compound & space group & system & theory & density of states within about 0.2 eV of the Fermi level [states/eV per atom] \\
\hline
trigonal intermetallic TiNbMo & P3m1, trigonal & (11-20)-oriented surface, 4.5-Å-thick slab & HSE06 & 1.127 \\